compound	symmetry	case	method	drift mobility at 300 K [cm²/(V s)]	weighted mobility at 300 K [cm²/(V s)]	diffusion coefficient at 300 K [cm²/s]	momentum relaxation time at 300 K [fs]	acoustic branches share of resistance to nearest 5 percent	conductivity mass at 300 K [m_e]
MgAl2O4 spinel	Fd-3m	holes	PBEsol on HSE06 bands + SOC	3.7	210	0.096	9.1	20	4.3